Simulation summary

- Pt₃Cu₅ (#12): r²SCAN D(EF) with spin-orbit interaction 0.53 per eV per atom, binding energy per atom relative to free atoms (SOC included) 4.51 eV/atom